First-principles data

Crystal & Space group & Method & Intraband plasma frequency [eV] \\
\hline
Re2SbO6 & C2/c & r2SCAN, from the optical spectrum & 2.49 \\
cubic CaPr$_{3}$Te$_{4}$ & Pm-3m & r2SCAN+rVV10, from the optical spectrum & 4.93 \\